Calculated properties

| Crystal | Symmetry | Theory | Remark | Result |
|---|---|---|---|---|
| InAlCaO4 | P2_1/m, #11 | PBEsol | doubtful | harmonic mean of the directional hole effective masses 2.275 mₑ |
| SnInBaH | P3m1, #156 | vdW-DF-C09 | - | harmonic mean of the directional hole effective masses 0.116 mₑ |
| Cd2PbRb2S4 | C2/m, #12 | r²SCAN | - | harmonic mean of the directional hole effective masses 1.210 mₑ |
| AlGaTa2O8 | Cm | PBEsol | doubtful | harmonic mean of the directional hole effective masses 2.954 mₑ |
| K2RbI3 | P-3m1, #164 | WC | - | harmonic mean of the directional hole effective masses 1.101 mₑ |
| ScAl3GeO8 | Cm | PBEsol | - | harmonic mean of the directional hole effective masses 5.219 mₑ; polycrystalline shear modulus in the Voigt-Reuss-Hill approximation 83.79 GPa; aggregate Young's modulus Y (VRH) 215.3 GPa; highest phonon frequency at q = 0 for the cell used in the calculation 862.0 cm^-1; Poisson's ratio from the Hill-averaged bulk and shear moduli 0.285; isotropic aggregate VP 8.455 km/s |
| PbCdC4N4S4 | C2, #5 | PBEsol | doubtful | harmonic mean of the directional hole effective masses 2.827 mₑ |
| TlLuPo2 | R-3m, #166 | r²SCAN | - | harmonic mean of the directional hole effective masses 0.163 mₑ |
| C26H26S2 | P-1, #2 | mTASK | doubtful | harmonic mean of the directional hole effective masses 2.317 mₑ |
| Ca3SrS4 | P4/mmm, #123 | PBEsol | - | harmonic mean of the directional hole effective masses 0.478 mₑ; polycrystalline shear modulus in the Voigt-Reuss-Hill approximation 39.45 GPa; aggregate Young's modulus Y (VRH) 96.77 GPa; second-order elastic constant C11 108.5 GPa; second-order elastic constant C12 46.45 GPa |
| CdSrRaSb2 | Cmc2_1, #36 | r²SCAN | - | harmonic mean of the directional hole effective masses 0.266 mₑ |
| wurtzite-derived Mg2SbN3 | - | PBEsol | - | harmonic mean of the directional hole effective masses 0.457 mₑ |
| CsSb | P2_1/c, #14 | r²SCAN | - | harmonic mean of the directional hole effective masses 0.605 mₑ |